Calculated properties

| crystal | space group | method | calculated energy gap [eV] |
|---|---|---|---|
| CsLuO2 | R-3m, no. 166 | r²SCAN | 2.7 |